Calculated properties

## Ag2CdSiTe4 (I-42m)
a fit to the RPA's screening (on r2SCAN's bands) results
screening parameter μ: 1.16 Å⁻¹

## Mg2CdS3 (Cc)
a fit to the RPA's screening (on r2SCAN's bands) results
screening parameter μ: 1.21 Å⁻¹

## BaWS4 (Pnna)
a fit to the RPA's screening (on r2SCAN's bands) results
screening parameter μ: 1.21 Å⁻¹